Computed values

TiSSe, sheet, two layers, turned 180°, Se over S
functional: DFT-LDA
remark: doubtful
electron work function: 5.72 eV

GaAl2As3 (P3m1)
functional: GGA-PBEsol
remark: without LO-TO splitting
highest-frequency Γ mode without LO–TO splitting: 369 cm⁻¹

ZnBaOTe (P3m1)
functional: HSE
theoretical minimum direct band gap: 2.84 eV
ρ: 5.56 g/cc

NH4SbS2 (C2/c)
functional: HSE
theoretical minimum direct band gap: 2.48 eV

NaSrBi intermetallic (P-62m)
functional: r²SCAN+rVV10
atomic volume: 33.0 Å3/atom

TcTiLaKO6 (P1)
functional: r²SCAN
maximum local magnetic moment: 1.54 μB
net magnetization: 0.00 T
lowest energy among non-FM spin configurations, referenced to FM: -95 meV per magnetic atom

hafnium beryllium silicide (Hf2BeSi) (Amm2)
functional: GGA-PBEsol
enthalpy of formation: -0.63 eV/atom

SeS2 (C2), no spin
functional: GGA-PBE
ρ: 2.36 g/cc
cohesive energy: 2.86 eV/atom

beryllium mercury zinc telluride (BeHgZnTe3) (P3m1)
functional: GGA-PBEsol
enthalpy of formation: -0.23 eV/atom

LaCaN2H (R3m)
functional: r²SCAN+rVV10
highest piezoelectric coupling k² for thickness-longitudinal vibration: 8.8 %
piezoelectric charge coefficient d_33 along the direction of its maximum: 26.8 pC/N
e_33,max: 2.28 C m⁻²
maximum effective transverse piezoelectric coefficient e31,f: 2.74 C m⁻²
maximum longitudinal piezoelectric voltage coefficient: 63.0 mV m/N
highest thin-film figure of merit for energy harvesting (e31,f²/ε): 20.9 GPa

barium strontium antimonide (Ba2SrSb2) (Pnma)
functional: r²SCAN+rVV10
net magnetization: 0.00 μ_B/atom

sodium silver chloride (Na2AgCl3) (I4/mmm)
functional: TASK
TASK-calculated energy separation between the lowest direct gap and the fundamental gap: 1.40 eV

D022 TaAl3 (I4/mmm), at 3 GPa
functional: GGA-PBEsol
ρλ figure of merit for c-axis transport: 42.79 10⁻¹⁶ Ω m²
Fermi-surface average of v_F: 3.560 10⁵ m/s

β-In2Se3
functional: HSE
theoretical E_gap: 0.82 eV
measured: band gap = 1.31 eV (β)

AlB2-type VB2
functional: GGA-PBEsol
θ_D from elastic constants: 1162 K
measured: Debye temperature = 810 K (calorimetric, low temperature, acoustic modes only convention, low-temperature heat capacity)

YRh3Al (Pm-3m)
functional: MS2
atomic volume: 17.8 Å3/atom

CsRbAu intermetallic (Cmcm)
functional: r²SCAN, from the optical spectrum
ω_p,intra: 2.26 eV

TaNb (P4/nmm)
functional: r²SCAN
direction-averaged ρλ: 4.543 10⁻¹⁶ Ω m²
ρλ perpendicular to the c-axis: 4.589 10⁻¹⁶ Ω m²
ρλ figure of merit for c-axis transport: 4.455 10⁻¹⁶ Ω m²
Poisson's ratio (Hill): 0.389
polycrystalline longitudinal elastic wave velocity v_l: 4.449 km s⁻¹
polycrystalline transverse sound velocity: 1.899 km s⁻¹

magnesium beryllium iodide (MgBeI4) (I41/a)
functional: r²SCAN
atomic volume: 38.0 Å3/atom

TcRh (R-3m)
functional: GGA-PBEsol
theoretical E_gap: 0.00 eV

zinc-blende GaSb (F-43m), at 2 GPa
functional: GGA-PBEsol
atomic volume: 27.5 Å3/atom

chromium phosphide (CrP2) (I4/mcm), no spin
functional: r²SCAN
atomic volume: 12.6 Å3/atom

CdCs3H4F (I4/mcm)
functional: r²SCAN
ρ: 4.18 g/cc
signed distance to the hull of all other phases (positive above): -5 meV atom⁻¹
cohesive energy: 2.33 eV/atom

sodium holmium oxide (NaHoO2) (R-3m)
functional: HSE
ρ: 6.70 g/cc
signed distance to the hull of all other phases (positive above): 6 meV atom⁻¹